{"formula": "MoW3S3Se5", "sg": "P3m1", "xc": "rev-vdW-DF2", "volume of the unit cell [Å³]": 234.7, "number of atoms in the cell": 12}
{"formula": "Al4PS2Br5", "sg": "Cmc21", "xc": "r2SCAN+rVV10", "volume of the unit cell [Å³]": 1303, "number of atoms in the cell": 48}
{"formula": "Ca3Ag4Ga2", "sg": "C2/m", "xc": "r2SCAN", "volume of the unit cell (Z = 2) [Å³]": 407.9}
{"formula": "ZrMo4Se10", "sg": "P-3m1", "xc": "r2SCAN+rVV10", "volume of the unit cell [Å³]": 318.9, "number of formula units Z": 1}
{"formula": "Cr5S9", "sg": "R-3m", "xc": "r2SCAN", "volume of the unit cell (hexagonal axes, Z = 6) [Å³]": 1487}
{"formula": "AgZnGaSe3", "sg": "Cc", "xc": "r2SCAN", "volume of the unit cell (24 atoms) [Å³]": 579.8}
{"formula": "ReMoP2", "sg": "P63/mmc", "xc": "PET-OMat-S (machine-learned potential)", "volume of the unit cell [Å³]": 115.2, "number of formula units Z": 2, "volume per atom [Å³]": 14.39}
{"formula": "ZrZnSb2", "sg": "Amm2", "xc": "PET-OMat-S (machine-learned potential)", "volume of the unit cell [Å³]": 181.6, "number of atoms in the cell": 8, "volume per atom [Å³]": 22.70}